{"formula": "alpha-Be17Ti2", "xc": "r2SCAN", "Be–Be nearest-neighbor distance [angstrom]": 2.10, "distance between the nearest titanium and beryllium atoms [angstrom]": 2.55}
{"formula": "Ru3NiY2", "sg": "R-3m, no. 166", "xc": "r2SCAN", "Ru–Ru nearest-neighbor distance [angstrom]": 2.61, "distance between the nearest nickel and ruthenium atoms [angstrom]": 2.64, "distance between the nearest yttrium and ruthenium atoms [angstrom]": 3.06}